crystal; space group; system; theory; remark; result
Al2TeO6; Pbcn, orthorhombic; -; DFT (r2SCAN); -; formation energy -2.35 eV/atom
Mg4RhPd3; R-3m; -; DFT (r2SCAN); metallic, and in good metals electrons carry most of the heat; "bulk over shear modulus 2.11; longitudinal sound speed 5.07 km/s; transverse sound speed 2.73 km/s; mean sound speed 3.05 km/s; Debye temperature 366 K; minimum lattice thermal conductivity 0.95 W/(m K)"
MnPSe3; R-3, rhombohedral; -; r2SCAN+rVV10; -; "elastic constant (C11) 95.5 GPa; elastic constant (C12) 29.5 GPa; elastic constant (C13) 8.6 GPa; elastic constant (C33) 30.3 GPa; elastic constant (C44) 8.9 GPa; elastic constant (C14) -0.2 GPa"
CaPt3Al5; Cmcm, orthorhombic; -; DFT (r2SCAN); -; "mean Bader basin volume (Ca) 15.3 Å³; mean Bader basin volume (Pt) 37.8 Å³; mean Bader basin volume (Al) 7.2 Å³"
Sr2CaTeO6; P2_1/c, monoclinic; electrons; r2SCAN+SOC; -; "Seebeck coefficient at 300 K (doping 1e+18 per cm³) -411 μV/K; Seebeck coefficient at 300 K (doping 1e+19 per cm³) -220 μV/K; Seebeck coefficient at 300 K (doping 1e+20 per cm³) -73 μV/K; Seebeck coefficient at 300 K (doping 1e+21 per cm³) -42 μV/K"
CoRh4Ni2Cu; P4mm; -; DFT (r2SCAN); "doubtful; without LO-TO splitting"; highest zone-center phonon frequency 247 cm-1
Ge2SiO6; C2/c; Al on Si's site; r2SCAN with HSE06 band edges; further charges may be stable; "transition level above valence band (0/-1) 2.37 eV; transition level below conduction band (0/-1) 3.53 eV"
Sc6Sb3As2Se; C2/m, monoclinic; -; DFT (r2SCAN); -; "electrons per atom (filled shells, As 4s) 1.6; band centre from the Fermi level (filled shells, As 4s) -11.32 eV; electrons per atom (filled shells, As 4p) 4.1; band centre from the Fermi level (filled shells, As 4p) -3.18 eV; electrons per atom (filled shells, Se 4p) 4.8; band centre from the Fermi level (filled shells, Se 4p) -4.77 eV"
Li2AmSiO4; I-42m, tetragonal; -; DFT (r2SCAN); -; net magnetic moment 0.88 μB/atom
ScMoO4; P-1, triclinic; neutral Sc vacancy; DFT (r2SCAN); -; change of the net moment by a vacancy 1 μB
Nb2Ir2GeSi; Pm; -; DFT (r2SCAN); -; volume 17.6 Å³/atom
Ba2MgZn2; C2/c, monoclinic; -; DFT (r2SCAN); -; "unscreened plasma energy of free electrons 2.50 eV; least unscreened plasma energy over polarisations 2.22 eV; lowest plasmon 9.18 eV; plasmonic quality −ε1/ε2 at 633 nm 1.0; sunlight absorbed by an opaque piece 35 %; daylight through a 10 nm film 45 %"
Mg3Ag7Ga2; I4/mmm, tetragonal; -; DFT (r2SCAN); -; "reflectance (450 nm) 68 %; reflectance (550 nm) 76 %; reflectance (633 nm) 75 %; reflectance (650 nm) 75 %"
Na3SbSe4; I-42m, tetragonal; -; DFT (r2SCAN); -; "lowest optical phonon at the zone centre (negative if imaginary) 35.62 cm⁻¹; mean electronic relative permittivity 3.870; long-wavelength refractive index (mean over directions) 1.967; birefringence (extraordinary less ordinary index) 0.059"
ZnAl2Te3Se; P1; -; r2SCAN+SOC; -; "undoped Seebeck coefficient (best conducting, 900 K) -573 μV/K; undoped Seebeck coefficient (second, 900 K) -491 μV/K; undoped Seebeck coefficient (third, 900 K) -829 μV/K"
Ca4AsNSe; I4mm; -; DFT (r2SCAN); -; "largest shear thickness coupling k2 1.8 %; largest clamped film e31f 0.51 C/m²; largest harvesting figure 1.9 GPa"
Ag4TeSe2; P1, triclinic; -; hybrid DFT (HSE06); -; calculated band gap 0.86 eV
BiCoS; P213; -; DFT (r2SCAN); -; r2SCAN gap without the coupling 0.44 eV
ThRhSi3; I4mm, tetragonal; -; DFT (r2SCAN); -; "states at the Fermi level per eV per atom of its element (Th 6d) 0.34; states at the Fermi level per eV per atom of its element (Th 5f) 0.27; states at the Fermi level per eV per atom of its element (Rh 4d) 0.23; states at the Fermi level per eV per atom of its element (Si 3p) 0.17"
CrMnFe; I4mm; -; DFT (r2SCAN); -; "field gradient Vzz (Cr) -0.13 ×10²¹ V/m²; field gradient's asymmetry (Cr) 0.00; quadrupole coupling size (Cr) 0.471 MHz; highest NQR line (Cr) 0.236 MHz; field gradient Vzz (Mn) -1.39 ×10²¹ V/m²; field gradient's asymmetry (Mn) 0.00"
SrPdPtGe2; P4/nmm, tetragonal; -; DFT (r2SCAN); -; bulk modulus 105 GPa
Ac2H2TeSe; P-3m1; -; DFT (r2SCAN); -; "electrons per atom (filled shells, Ac 6d) 1.9; electrons per atom (filled shells, Ac 5f) 0.4; band centre from the valence band top (filled shells, Ac 5f) -1.55 eV; electrons per atom (filled shells, H 1s) 1.1; band centre from the valence band top (filled shells, H 1s) -1.67 eV; electrons per atom (filled shells, Te 5s) 1.6"
In2GaF8; C2/m, monoclinic; -; DFT (r2SCAN); -; "nearest neighbours (Ga–F) 1.84 Å; nearest neighbours (In–F) 2.13 Å"
Hf0.4Ta0.3Zr0.3Ox glass; -; -; r2SCAN+rVV10; a learned potential made the glass; "density 7.777 g/cm³; Young's modulus 137.552 GPa; mean coordination of the cations 6.318; mean bond length 2.084 Å; formation energy -3.478 eV/atom"